DFT results

compound & symmetry & theory & result \\
\hline
Mg4Ga & Imma & r²SCAN & hull distance 109 meV per atom; cohesive energy (E_coh) 1.93 eV atom⁻¹; DOS at the Fermi level 0.34 per eV per atom; Sommerfeld parameter γ from the bare DOS at EF 4.05 mJ/(mol K²); volumetric mass density 2.67 g/cm^3 \\
Tl2BiSbSe4 & Imma & r2SCAN+rVV10 & hull distance 18 meV per atom; cohesive energy (E_coh) 3.04 eV atom⁻¹; DOS at the Fermi level 0.006 per eV per atom; Sommerfeld parameter γ from the bare DOS at EF 0.120 mJ/(mol K²); volumetric mass density 7.67 g/cm^3; formation energy per atom including spin-orbit coupling -0.366 eV atom⁻¹ \\
La4Ni3Ge8 & Pmm2 & r²SCAN & hull distance 17 meV per atom; cohesive energy (E_coh) 4.83 eV atom⁻¹; DOS at the Fermi level 0.41 per eV per atom; Sommerfeld parameter γ from the bare DOS at EF 14.5 mJ/(mol K²); volumetric mass density 7.09 g/cm^3 \\
MgRhCu2 & I-4m2 & r²SCAN & hull distance 84 meV per atom; cohesive energy (E_coh) 3.88 eV atom⁻¹; DOS at the Fermi level 0.41 per eV per atom; Sommerfeld parameter γ from the bare DOS at EF 3.92 mJ/(mol K²); volumetric mass density 7.94 g/cm^3 \\
Mn4Ni15Sb & P4/mmm & r²SCAN & hull distance 10 meV per atom; cohesive energy (E_coh) 4.44 eV atom⁻¹; DOS at the Fermi level 0.48 per eV per atom; Sommerfeld parameter γ from the bare DOS at EF 22.6 mJ/(mol K²); volumetric mass density 8.84 g/cm^3; formation energy per atom including spin-orbit coupling -0.177 eV atom⁻¹ \\
CaNi2In3 & Cmcm & r²SCAN & hull distance 79 meV per atom; cohesive energy (E_coh) 3.39 eV atom⁻¹; DOS at the Fermi level 0.45 per eV per atom; Sommerfeld parameter γ from the bare DOS at EF 6.36 mJ/(mol K²); volumetric mass density 7.06 g/cm^3 \\
LaUS3 & Pnma & r²SCAN & hull distance 0.0 meV per atom; cohesive energy (E_coh) 5.89 eV atom⁻¹; DOS at the Fermi level 0.16 per eV per atom; Sommerfeld parameter γ from the bare DOS at EF 1.90 mJ/(mol K²); volumetric mass density 6.53 g/cm^3; formation energy per atom including spin-orbit coupling -2.220 eV atom⁻¹ \\
PdSnTe3 & P2_1/m & r2SCAN+rVV10 & hull distance 71 meV per atom; cohesive energy (E_coh) 3.34 eV atom⁻¹; DOS at the Fermi level 0.36 per eV per atom; Sommerfeld parameter γ from the bare DOS at EF 4.20 mJ/(mol K²); volumetric mass density 6.94 g/cm^3; formation energy per atom including spin-orbit coupling -0.245 eV atom⁻¹ \\
La2Pt4Zn3Ga & P-4m2 & r²SCAN & hull distance 25 meV per atom; cohesive energy (E_coh) 4.70 eV atom⁻¹; DOS at the Fermi level 0.46 per eV per atom; Sommerfeld parameter γ from the bare DOS at EF 10.9 mJ/(mol K²); volumetric mass density 11.41 g/cm^3; formation energy per atom including spin-orbit coupling -0.896 eV atom⁻¹ \\
Ag2Zn3Al & C2/m & r²SCAN & hull distance 89 meV per atom; cohesive energy (E_coh) 2.25 eV atom⁻¹; DOS at the Fermi level 0.28 per eV per atom; Sommerfeld parameter γ from the bare DOS at EF 3.96 mJ/(mol K²); volumetric mass density 7.55 g/cm^3 \\
HfMn2Pd9 & P4/mmm & r²SCAN & hull distance 7 meV per atom; cohesive energy (E_coh) 4.68 eV atom⁻¹; DOS at the Fermi level 0.59 per eV per atom; Sommerfeld parameter γ from the bare DOS at EF 16.6 mJ/(mol K²); volumetric mass density 11.36 g/cm^3; formation energy per atom including spin-orbit coupling -0.538 eV atom⁻¹ \\
La5InSn2 & I4/mcm & r²SCAN & hull distance 33 meV per atom; cohesive energy (E_coh) 4.28 eV atom⁻¹; DOS at the Fermi level 0.74 per eV per atom; Sommerfeld parameter γ from the bare DOS at EF 13.92 mJ/(mol K²); volumetric mass density 6.46 g/cm^3; formation energy per atom including spin-orbit coupling -0.714 eV atom⁻¹ \\
Ni5PdPt6 & Immm & r²SCAN & hull distance 17 meV per atom; cohesive energy (E_coh) 5.23 eV atom⁻¹; DOS at the Fermi level 0.97 per eV per atom; Sommerfeld parameter γ from the bare DOS at EF 27.4 mJ/(mol K²); volumetric mass density 16.13 g/cm^3; formation energy per atom including spin-orbit coupling -0.103 eV atom⁻¹ \\
BaZnSi2 & Pnma & r²SCAN & hull distance 59 meV per atom; cohesive energy (E_coh) 3.55 eV atom⁻¹; DOS at the Fermi level 0.15 per eV per atom; Sommerfeld parameter γ from the bare DOS at EF 1.44 mJ/(mol K²); volumetric mass density 4.77 g/cm^3 \\
Sr3Ir2Zn3 & Cmcm & r²SCAN & hull distance 8 meV per atom; cohesive energy (E_coh) 3.36 eV atom⁻¹; DOS at the Fermi level 0.31 per eV per atom; Sommerfeld parameter γ from the bare DOS at EF 5.84 mJ/(mol K²); volumetric mass density 7.24 g/cm^3; formation energy per atom including spin-orbit coupling -0.337 eV atom⁻¹ \\
Hf2V4Zn3C3 & C2/c & r²SCAN & hull distance 0.0 meV per atom; cohesive energy (E_coh) 5.49 eV atom⁻¹; DOS at the Fermi level 0.43 per eV per atom; Sommerfeld parameter γ from the bare DOS at EF 12.1 mJ/(mol K²); volumetric mass density 8.61 g/cm^3; formation energy per atom including spin-orbit coupling -0.596 eV atom⁻¹ \\